First-principles data

Zn2Mg4Ba (space group Cmmm)
functional: r²SCAN
Zn quadrupolar coupling constant C_Q (absolute value): 3.16 MHz
highest zero-field quadrupole resonance frequency of the Zn nuclei: 0.906 MHz

BaAsSi (space group P-6m2)
functional: PET-OMat-S (machine-learned potential)
E_f: -0.51 eV per atom

SnBeN2 (space group Pna21)
functional: r²SCAN
rms vibrational amplitude of N in the a direction at 298 K: 0.065 Å
root mean square displacement (RMSD) of N along the crystallographic b axis at 298 K: 0.064 Å
square root of the c-axis mean-square displacement (MSD) of N at 298 K: 0.064 Å

PdLi2F6 (space group P42/mnm)
functional: r²SCAN
shear elastic modulus: 27.5 GPa
Young's modulus: 70.9 GPa
Poisson's ratio: 0.29
density ρ: 4.06 g/cm³
B: 56.4 GPa
universal anisotropic index: 1.7
experiment: density 4.02 g/cm³ (Na2SnF6 type, X-ray)

ZrY2Te5 (space group C2/m)
functional: r2SCAN+rVV10
density ρ: 5.49 g/cm³
crystal binding energy relative to isolated atoms: 4.79 eV per atom

SrYNi10 (space group Pmmm)
functional: r²SCAN
total magnetic moment per atom: 0.36 μB/atom

NbMnO3 (space group P-1)
functional: r2SCAN+U
square root of the per-axis mean-square displacement (MSD) of Mn at 298 K: 0.080 Å
square root of the per-axis mean-square displacement (MSD) of Nb at 298 K: 0.062 Å
square root of the per-axis mean-square displacement (MSD) of O at 298 K: 0.080 Å

Np2CsF8 (space group C2/m)
functional: r2SCAN+U
V_zz(Cs): 1.65 ×10²¹ V/m²
EFG asymmetry parameter η at the Cs site: 0.75
Cs quadrupolar coupling constant C_Q (absolute value): 0.137 MHz
highest zero-field quadrupole resonance frequency of the Cs nuclei: 0.028 MHz

ZnGaAlGeN4 (space group Pc)
functional: HSE
calculated minimum direct energy gap: 3.87 eV
density ρ: 5.43 g/cm³
energy above the lowest-energy combination of other phases: -2 meV per atom

NpHg3Se2Cl6 (space group C2/m)
functional: r2SCAN+rVV10
volume: 28.4 Å³/atom

PtSr2Ba2 (space group C2/m)
functional: r2SCAN+rVV10
Ba 5p PDOS per atom integrated over occupied states: 6.0
Ba 5p-band center vs. E_F (occupied states): -14.43 eV
Pt 5d PDOS per atom integrated over occupied states: 9.5
Pt 5d-band center vs. E_F (occupied states): -3.18 eV

CaPd2Sn2 (space group P4/nmm)
functional: r²SCAN
spectral extent of optical hyperbolicity: 0.00 eV
mean imaginary part of the interband dielectric function from 800 to 2500 nm: 39

CrLaF7 (space group P21/c)
functional: r2SCAN+U
absolute difference between majority- and minority-spin VBM energies: 1.31 eV
opposite-spin conduction band edge above the CBM: 1.48 eV

AlScLi2O4 (space group I-42m)
functional: GGA-PBEsol
lowest optical-branch frequency at the BZ center (negative for an imaginary mode): 257.8 cm^-1
one-third of the trace of the high-frequency dielectric tensor: 3.327
average lattice thermal conductivity at room temperature: 16.40 W/(m K)
κ_L perpendicular to c at room temperature: 18.54 W/(m K)
phonon thermal conductivity along the c-axis at room temperature: 12.12 W/(m K)
isotopically pure lattice thermal conductivity κ_pure at room temperature, averaged over x, y and z: 16.50 W/(m K)

In4CdSb4Se (space group R3m)
functional: HSE06+D3
volume: 32.4 Å³/atom

Al5W2Nb (space group P4/mmm)
functional: PET-MAD-S 1.6 (machine-learned potential)
volume: 15.5 Å³/atom

InVO5P (space group P-1), absolute temperature 600 K
functional: r2SCAN+U
phonon frequency at which cumulative κ_lat reaches 50% of the total: 59 cm^-1
phonon frequency at which cumulative κ_lat reaches 90% of the total: 273 cm^-1

(010) CdMg2S3 surface (space group Fdd2), slab thickness = 12.1 Å
functional: HLE17
surface ionization potential: 7.60 eV

Mg3Pd2 (space group P-3m1)
functional: HSE
calculated band gap: 0.00 eV

EuRb2Br4 (space group Pbam)
functional: r2SCAN+rVV10
m_e* along c: 0.34 m_e
conduction-band effective mass along a: 0.46 m_e
electron effective mass along b: 0.50 m_e

LiAlN4H8 (space group P21/c), missing lithium atom
functional: HSE
remark: further charges may be stable
(1-/0) acceptor level above the valence band: 1.34 eV
(1-/0) acceptor level below the conduction band: 3.66 eV

SnC3Si6 (space group Cm)
functional: PET-OMAD-S (machine-learned potential)
remark: doubtful: the cell and its end members may not have kept one structure
energy of mixing ΔE_mix (reference states: Sn2Si3 and C2Si3, both in space group Cm): -64.56 meV per atom

AlIr2TaSr (space group I-4m2)
functional: r²SCAN
total DOS at the Fermi energy calculated with SOC: 0.59 per eV per atom

V6Ti2LaSr7O24 (space group R-3m)
functional: r²SCAN
remark: the magnetic order is undecided
highest magnetic moment on any atom: 0.91 Bohr magnetons
magnetic polarization J: 0.18 T
spin polarization ratio at the Fermi energy (absolute value): 100 %
magnetic energy difference ΔE = E_other − E_FM (lowest-energy other order): 2 meV per magnetic atom

Fm-3m HoAs(100) on F-43m InP(100)
functional: r2SCAN+rVV10
shortest nearest-neighbour distance across the interface: 2.90 Å
interface dipole: -0.51 eV

Al2GaB2Sb5 (space group R3m)
functional: r²SCAN
volume: 24.8 Å³/atom

AgIn2SbTe2 (space group Cmc21), C on Sb's site, in the growth that favours it most
functional: r2SCAN+rVV10 with HSE06 band edges
defect formation energy at the valence band maximum (q = +1): 3.88 eV
defect formation energy at the valence band maximum (q = 0): 3.37 eV
defect formation energy at the valence band maximum (q = -1): 3.57 eV

In3Cu2Y3 (space group P-62m)
functional: r²SCAN
interband part of Im ε(ω) at a photon energy of 0.5 eV: 37
interband part of Im ε(ω) at a photon energy of 0.75 eV: 19
interband part of Im ε(ω) at a photon energy of 1 eV: 29
interband part of Im ε(ω) at a photon energy of 1.25 eV: 33
interband part of Im ε(ω) at a photon energy of 1.5 eV: 27
interband part of Im ε(ω) at a photon energy of 2 eV: 14

C20H11Br2NO2 (space group P-1)
functional: r2SCAN+rVV10
electron DOS effective mass: 6.6 m_e
conduction band effective density of states N_c at room temperature: 4.3e+20 cm⁻³
energy separation to the next conduction band: 0.13 eV
hole effective mass: 12 m_e
density of states effective mass of holes: 8.5 m_e
valence band effective density of states N_v at room temperature: 6.2e+20 cm⁻³

AuAgTi6 (space group Pm-3)
functional: PBEsol+DMFT
max. long-lived d moment (PM state): 0.229 Bohr magnetons
maximum equal-time d-shell moment: 1.677 Bohr magnetons
mass enhancement m*/m: 1.253

NiMnTiHfSi2 (space group P21/m)
functional: r2SCAN+rVV10
volume: 14.1 Å³/atom

Mn3Cr3Nb2O16 (space group P1)
functional: r2SCAN+U
stiffness coefficient c44: 55.7 GPa
stiffness coefficient c55: 55.3 GPa
stiffness coefficient c66: 84.2 GPa
stiffness coefficient c14: 1.1 GPa
stiffness coefficient c15: -1.1 GPa
stiffness coefficient c16: 3.5 GPa